Calculated properties

## InAlO3 (R3)
PBEsol results
cell volume (hexagonal axes): 325.9 Å³
number of formula units Z: 6
volume per atom: 10.86 Å³

## YBiHfO₅ (P4mm)
r2SCAN+rVV10 results
cell volume (8 atoms): 134.1 Å³

## Ca₂Mg₃Cu (R3̄m)
r2SCAN+D4 results
cell volume V (hexagonal axes): 448.6 Å³
number of atoms in the cell: 18

## Ta₅Mo₂ (I4/mmm)
r2SCAN results
conventional cell volume (Z = 2): 241.3 Å³

## LiIrB (P6₃/mmc)
r2SCAN results
cell volume V: 82.80 Å³
number of atoms in the cell: 6

## In₅CN₄ (I4/m)
PBEsol results
cell volume V (20 atoms): 253.9 Å³
volume per atom: 12.70 Å³

## AgAsO₃ (C2/m)
r2SCAN results
volume of the unit cell: 243.7 Å³
number of atoms in the cell: 20
volume per atom: 12.18 Å³

## ordered TiAs₀.₁₂₅P₀.₃₇₅Sb₀.₅ (I4/mmm)
MACE-MPA-0 (machine-learned potential) results
unit cell volume: 602.0 Å³
number of atoms in the cell: 32

## BaSr₂PbS₄ (Imma)
r2SCAN+rVV10 results
cell volume V (Z = 4): 907.5 Å³
volume per atom: 28.36 Å³

## LaRuC₂ (Cmcm)
r2SCAN results
unit cell volume (16 atoms): 229.4 Å³

## In₅Al₂P₄As₃ (R3m)
PET-OMAD-S+D3(BJ) (machine-learned potential) results
conventional cell volume (hexagonal axes, 42 atoms): 1022 Å³

## Hg₂NiTeO₆ (R3̄)
r2SCAN results
cell volume (hexagonal axes, 30 atoms): 355.2 Å³